First-principles data

Within r2SCAN+rVV10, Hg5Se4S (space group R3m, No. 160) is found to have a bulk modulus of 55 GPa. Na(H2SO4)3(HSO4) (space group P1, No. 1) was studied in r2SCAN+rVV10, where its bulk modulus equals 21 GPa. Sm3Ru (space group Pnma, No. 62) was studied in r²SCAN, where its bulk modulus equals 54 GPa. Ni4B3 (space group Pnma) was studied in GGA-PBEsol, where its bulk modulus equals 283 GPa. CsH2P (space group Cm, No. 8) was studied in GGA-PBEsol, where its bulk modulus equals 13 GPa. Within PET-OMat-S (machine-learned potential), Ni2Ga2Sn (space group P-3m1, No. 164) is found to have a bulk modulus of 106 GPa. Within r2SCAN+rVV10, MnSiS4 (space group C2/m, No. 12) is found to have a bulk modulus of 42 GPa. MoSi (space group P-6m2, No. 187) was studied in r²SCAN, where its bulk modulus equals 209 GPa.